compound; space group; functional; result
CuRa₂O₃; Cmcm; r²SCAN+U; "unit-cell volume 440.2 Å³; number of atoms in the cell 24"
TaAcO₄; P2₁/c; DFT (r2SCAN); unit-cell volume (24 atoms) 343.9 Å³
ordered In₀.₅Ga₀.₅As₀.₅P₀.₅; R3m; r²SCAN+rVV10; "unit-cell volume (hexagonal axes) 287.9 Å³; number of atoms in the cell 12"
ThS; Fm3̄m; MS2; "unit-cell volume 183.0 Å³; number of formula units Z 4"
SiSn; Amm2; PET-OMAD-S (machine-learned potential); "unit-cell volume 427.9 Å³; number of atoms in the cell 16; volume per atom 26.74 Å³"
Ag2ZnSnS4; I-4; DFT (LDA); "unit-cell volume 346.3 Å³; number of formula units Z 2"
CdRaSiS₄; Ama2; r²SCAN+rVV10; "unit-cell volume 753.8 Å³; number of atoms in the cell 28"
MgY₂Ge₂; P4/mbm; DFT (r2SCAN); "unit-cell volume 223.8 Å³; number of atoms in the cell 10"
Bi₂YHO₄; P4/mmm; DFT (r2SCAN); "unit-cell volume (8 atoms) 126.4 Å³; volume per atom 15.80 Å³"
Co₃BO₇P; Cm; r²SCAN+U; unit-cell volume (Z = 4) 530.4 Å³
W₂FeYO₈; P1̄; r²SCAN+U; "unit-cell volume 283.4 Å³; number of formula units Z 2; volume per atom 11.81 Å³"
BAlNSb; Pmm2; DFT-PBEsol; "unit-cell volume 57.95 Å³; number of formula units Z 1; volume per atom 14.49 Å³"